tetragonal MgCu₂Si₂ in I4/mmm, tetragonal by r2SCAN -> bare plasma frequency ωpl 6.48 eV, vF,rms 8.74 ×10⁵ m/s, product of electrical resistivity ρ and carrier mean free path λ 10.9 ×10⁻¹⁶ Ω m², ωp,min 6.33 eV, ωp,max 6.75 eV, product of bulk resistivity and mean free path (ρ0λ) along the optimal axis 9.91 ×10⁻¹⁶ Ω m²
tetragonal BaAgTe₂S₄ in I4̄2m, tetragonal by r²SCAN+rVV10 -> bare plasma frequency ωpl 3.04 eV, vF,rms 5.65 ×10⁵ m/s, product of electrical resistivity ρ and carrier mean free path λ 31.6 ×10⁻¹⁶ Ω m², ωp,min 2.83 eV, ωp,max 3.14 eV, product of bulk resistivity and mean free path (ρ0λ) along the optimal axis 31.4 ×10⁻¹⁶ Ω m²
orthorhombic RuInSn₂ in Cmcm, orthorhombic by r2SCAN -> bare plasma frequency ωpl 3.24 eV, vF,rms 4.44 ×10⁵ m/s, product of electrical resistivity ρ and carrier mean free path λ 22.0 ×10⁻¹⁶ Ω m², ωp,min 2.35 eV, ωp,max 3.61 eV, product of bulk resistivity and mean free path (ρ0λ) along the optimal axis 16.9 ×10⁻¹⁶ Ω m²
tetragonal Ba₂Pt₄SnSb₃ in P4̄m2, tetragonal by r2SCAN -> bare plasma frequency ωpl 4.19 eV, vF,rms 5.75 ×10⁵ m/s, product of electrical resistivity ρ and carrier mean free path λ 17.1 ×10⁻¹⁶ Ω m², ωp,min 2.57 eV, ωp,max 4.80 eV, product of bulk resistivity and mean free path (ρ0λ) along the optimal axis 13.4 ×10⁻¹⁶ Ω m²
monoclinic Sc₃ZrCo in C2/m, monoclinic by r2SCAN -> bare plasma frequency ωpl 2.43 eV, vF,rms 2.21 ×10⁵ m/s, product of electrical resistivity ρ and carrier mean free path λ 19.7 ×10⁻¹⁶ Ω m², ωp,min 1.90 eV, ωp,max 3.07 eV, product of bulk resistivity and mean free path (ρ0λ) along the optimal axis 13.0 ×10⁻¹⁶ Ω m²
monoclinic Ni₂Ru in C2/m, monoclinic by r2SCAN -> bare plasma frequency ωpl 4.22 eV, vF,rms 2.69 ×10⁵ m/s, product of electrical resistivity ρ and carrier mean free path λ 8.34 ×10⁻¹⁶ Ω m², ωp,min 3.72 eV, ωp,max 4.63 eV, product of bulk resistivity and mean free path (ρ0λ) along the optimal axis 7.24 ×10⁻¹⁶ Ω m²
monoclinic Ba₈RhPt₂Zn in P2/m, monoclinic by r2SCAN -> bare plasma frequency ωpl 1.66 eV, vF,rms 3.00 ×10⁵ m/s, product of electrical resistivity ρ and carrier mean free path λ 55.9 ×10⁻¹⁶ Ω m², ωp,min 1.44 eV, ωp,max 1.85 eV, product of bulk resistivity and mean free path (ρ0λ) along the optimal axis 46.8 ×10⁻¹⁶ Ω m²
tetragonal FeRu₂O₆ in P4₂/mnm, tetragonal by r²SCAN+U -> bare plasma frequency ωpl 1.13 eV, vF,rms 1.59 ×10⁵ m/s, product of electrical resistivity ρ and carrier mean free path λ 65.8 ×10⁻¹⁶ Ω m², ωp,min 0.78 eV, ωp,max 1.61 eV, product of bulk resistivity and mean free path (ρ0λ) along the optimal axis 35.4 ×10⁻¹⁶ Ω m²